Calculated properties

Within r2SCAN+U, K2Cu3CoF12 (space group P-1) is found to have a formation energy of -2.2 eV per atom.
Within r2SCAN+rVV10, TiAt2 (space group P-3m1) is found to have an electron effective mass of 2.80 electron masses.
Within r2SCAN, Hf2Rh2Al (space group Immm) is found to have a theoretical band gap of 0.0 eV.
Within HSE06, P vacancy in zinc-blende InP (space group F-43m) (remark: shallow levels aren't counted) is found to have a highest stable charge of 3 e and a lowest stable charge of -1 e.
CaMg2Cu9 (space group R-3m) was studied in r2SCAN, where its field gradient Vzz (Ca) equals 1.65 ×10²¹ V/m², its field gradient's asymmetry (Ca) equals 0.00, its quadrupole coupling size (Ca) equals 1.63 MHz, its highest NQR line (Ca) equals 0.349 MHz and its field gradient Vzz (Mg) equals 0.03 ×10²¹ V/m².
Within r2SCAN, MgB2O4 (space group Pbcn) is found to have an electronic permittivity of 2.68.
TlCePa2O8 (space group I-4m2) was studied in r2SCAN, where its volume equals 13 Å³ per atom.
Sr3AlAs3 (space group Cmce) was studied in r2SCAN+rVV10 shifted to the HSE06 gap, where its theoretical onset above band gap equals 0.30 eV, its onset of direct absorption at 10 per μm equals 2.37 eV, its direct absorption at 589 nm equals 4.7 per μm and its efficiency of an ideal solar cell 0.5 μm thick by direct absorption equals 21.3 %.
Ba2Sn3O8 (space group C2/m) was studied in HSEsol, where its theoretical band gap equals 3.9 eV.
A neutral Li interstitial in CaB2NbO6 (space group R-3) (40-atom cell) was studied in r2SCAN, where its largest shift of a host atom equals 0.180 Å.
K2MnU2Se6 (space group C2/m) was studied in r2SCAN+rVV10, where its mean Bader charge (K) equals 0.81 e, its mean Bader charge (Mn) equals 1.21 e, its mean Bader charge (U) equals 1.96 e and its mean Bader charge (Se) equals -1.12 e.
Negative charge carriers (e⁻) in cubic ThP2O7 was studied in HSE06 + SOC, where its Seebeck coefficient at 600 K (doping 1e+18 per cm³) equals -495 μV/K, its Seebeck coefficient at 600 K (doping 1e+19 per cm³) equals -299 μV/K and its Seebeck coefficient at 600 K (doping 1e+20 per cm³) equals -120 μV/K.
chopinite Mg3(PO4)2 (space group P21/c) was studied in r2SCAN, where its formation energy equals -2.9 eV per atom. In experiments on it, the formation enthalpy is -3780.7 kJ/mol, or -3.0142 eV/atom (298 K).
Within r2SCAN, Pb2CuPuO8 (space group C2/m) is found to have an electron density of states mass of 2.2 m_e, an effective density of conduction states at 300 K of 8.1e+19 per cm³, a distance to the next conduction band of its spin of 0.29 eV, a hole mass of 2.7 m_e, a hole density of states mass of 4.8 m_e and an effective density of valence states at 300 K of 2.7e+20 per cm³.
a-Sn-In-O (cation ratio Sn:In = 71:29) was studied in r2SCAN+rVV10 (remark: a learned potential made the glass; this method failed its lab check; its conductivities tend to be low), where its Allen-Feldman thermal conductivity (100 K) equals 0.438 W/(m K), its Allen-Feldman thermal conductivity (150 K) equals 0.589 W/(m K), its Allen-Feldman thermal conductivity (200 K) equals 0.697 W/(m K), its Allen-Feldman thermal conductivity (250 K) equals 0.773 W/(m K), its Allen-Feldman thermal conductivity (400 K) equals 0.892 W/(m K) and its Allen-Feldman thermal conductivity (500 K) equals 0.928 W/(m K).
Within r2SCAN+DMFT at 600 K with a fixed double counting, Hf4NbSn3 (space group P-31m) (double counting: fixed, bands: r2scan, kelvin: 600) is found to have a magnetic ions' share of the states at the poorer edge of the gap by DMFT, taken as 0 if there is no gap or a wide band sets it of 0.00 %.
ordered Ag2Ga0.5Al0.5 (space group P-1) was studied in r2SCAN, where its electrons per atom (filled shells, Ag 4d) equals 9.8, its band centre from the Fermi level (filled shells, Ag 4d) equals -5.35 eV, its electrons per atom (filled shells, Ga 4s) equals 1.3, its band centre from the Fermi level (filled shells, Ga 4s) equals -6.45 eV, its electrons per atom (filled shells, Ga 4p) equals 2.5 and its band centre from the Fermi level (filled shells, Ga 4p) equals -3.72 eV.
Hf2V3Co (space group R-3m) was studied in r2SCAN, where its electron phonon coupling lambda equals 0.23, its three lowest branches share of lambda equals 25 %, its superconducting temperature equals 0.00 K, its superconducting temperature anisotropic equals 0.00 K, its Sommerfeld coefficient with phonon enhancement equals 7.3 mJ/(K² mol of formula units) and its states of both spins at Fermi level equals 0.42 per eV per atom.
Within PBE0, KFeO6Cl (space group P312) is found to have a magnetic moment of 0.2 μB per atom.
Within r2SCAN+U, Ni5GeO4(BO3)2 (space group Pnma) is found to have a density of 5.45 g/cm³.
Within r2SCAN+D3(BJ)+SOC, ordered GaAs0.6Sb0.4 (space group R3m) is found to have a formation energy of -0.3 eV per atom.
Within r2SCAN + SOC, holes in cubic CsCdCl3 is found to have a Seebeck coefficient at 900 K (doping 1e+18 per cm³) of 765 μV/K, a Seebeck coefficient at 900 K (doping 1e+19 per cm³) of 567 μV/K, a Seebeck coefficient at 900 K (doping 1e+20 per cm³) of 369 μV/K and a Seebeck coefficient at 900 K (doping 1e+21 per cm³) of 180 μV/K.
Within PBEsol, Gd2MnNi2 (space group Immm) is found to have a density of states within about 0.2 eV of the Fermi level of 0.975 states/eV per atom, a spin polarisation near the Fermi level of 14.11 %, a shear modulus (Hill average) of 24.57 GPa, a Young's modulus (Hill average) of 67.56 GPa, a largest spin moment on one atom of 7.180 μB and a Poisson's ratio (Hill average) of 0.375.
Within r2SCAN+rVV10, ordered GaSb0.75As0.25 (space group P-43m) is found to have a vibrational free energy (50 K) of 28 meV/atom, a vibrational free energy (100 K) of 23 meV/atom, a vibrational free energy (200 K) of 1 meV/atom, a vibrational free energy (298 K) of -31 meV/atom, a vibrational free energy (600 K) of -175 meV/atom and a vibrational free energy (1000 K) of -425 meV/atom.